When cubic Y3Au3Sb4 (yttrium gold antimonide) (space group I-43d) is calculated with r2SCAN, the static permittivity is 30.8.
When RbClF2 (space group R-3m) (on the lattice of CsClF2) is calculated with r2SCAN, the static permittivity is 7.7.
When K3BAs2 (space group C2/c) is calculated with r2SCAN and r2SCAN+rVV10, the static permittivity is 8.2.
Experiment gives unstrained Ga2S3 (γ, F-43m) a static permittivity of 7.5 (298 K, infrared reflectivity). We ran PBEsol on hexagonal Ga2S3 (+1% equibiaxial strain in (0001)) and found that its static permittivity is 10.3.
We ran r2SCAN on LiLuSiCO6 (space group R3) and found that its static permittivity is 9.7.
We ran r2SCAN+U and HSE06 on Fe2PdO5 (space group C2/c) and found that its static permittivity is 16.8.
When NASICON-type AgHf2O12P3 is calculated with r2SCAN, the static permittivity is 12.1.
We ran r2SCAN and PBEsol+U on monoclinic Cu4FeGe2S7 (space group C2) and found that its static permittivity is 13.2.
We ran r2SCAN on RbErO2 (space group R-3m) and found that its static permittivity is 14.1.
Experiment gives LaO3Y (Pnma) a static permittivity of 29 (film, La2O3 and Y2O3 combined 1:1). We ran r2SCAN on orthorhombic LaO3Y ((001) plane strained biaxially by +2.4%, remaining dimensions unchanged) and found that its static permittivity is 42.9.
We ran PBEsol on orthorhombic Se4TeZn5 (space group Imm2) (remark: doubtful) and found that its static permittivity is 10.7.
We ran r2SCAN on BiZnO3 (space group R3) and found that its static permittivity is 27.5.
We ran r2SCAN and r2SCAN+rVV10 on orthorhombic AgBaSSe2Y (space group Cmcm) and found that its static permittivity is 14.7.
When KBiSe2 (space group R3m) (at 1.5 GPa) is calculated with r2SCAN, the static permittivity is 32.3.
We ran PBEsol+U on V2O3 (space group C2/c) and found that its static permittivity is 17.2.
We ran r2SCAN on monoclinic O6Se2Zr (space group P2_1/c) and found that its static permittivity is 13.7.
We ran r2SCAN and r2SCAN+rVV10 on monoclinic HfSe4Te (space group C2/m) and found that its static permittivity is 56.2.
When Ba4MgGe2N6 (space group Fddd) is calculated with r2SCAN, the static permittivity is 30.7.
Measurements on MoSe2 (P63/mmc) find a static permittivity of 20 (in the basal plane). We ran r2SCAN and r2SCAN+rVV10 on 3R-MoSe2 and found that its static permittivity is 13.3.
When tetragonal Cs3F7Si (space group P4/mbm) is calculated with r2SCAN, the static permittivity is 7.3.
We ran PBEsol+U on monoclinic Ca2HfRuO6 (calcium hafnium ruthenium oxide) (space group P2_1/c) and found that its static permittivity is 22.1.
Experimentally, AlNbO4 (C2/m) has a static permittivity of 12 (ceramic, microwave frequency). We ran PBEsol on monoclinic AlNbO4 (space group C2/m) and found that its static permittivity is 12.9.
When spinel Cr2Se4Zn is calculated with r2SCAN and HSE06, the static permittivity is 11.2.
When orthorhombic BaNiF4 (barium nickel fluoride) (space group Cmc2_1) is calculated with r2SCAN+rVV10, with HSE06's ε∞, the static permittivity is 9.3.
We ran r2SCAN on orthorhombic B2KO6Ta (space group Pmn2_1) (remark: has imaginary modes) and found that its static permittivity is 11.6.
When rhombohedral Bi3ScO6 (bismuth scandium oxide) (space group R-3) is calculated with r2SCAN, the static permittivity is 30.6.
When orthorhombic CrF4Sb (space group Pmn2_1) is calculated with r2SCAN+U and HSE06, the static permittivity is 8.9.
When rhombohedral MgIn2HfO6 (magnesium indium hafnium oxide) (space group R3) is calculated with r2SCAN, the static permittivity is 13.6.
We ran r2SCAN on tetragonal Sr5Au2O8 (strontium gold oxide) (space group I4/mmm) and found that its static permittivity is 13.2.
When monoclinic BaFO3P (space group P2_1/c) is calculated with r2SCAN, the static permittivity is 9.0.
As measured, BiTaO4 (phase not stated) has a static permittivity of 43.5 (ceramic, microwave frequency). We ran r2SCANh on BiTaO4 (space group C2/c) and found that its static permittivity is 61.0.
When CdIn2S4 (Fd-3m) is measured, the static permittivity is 17. We ran PBEsol on cubic CdIn2S4 (cadmium indium sulfide) (space group Fd-3m) and found that its static permittivity is 13.4.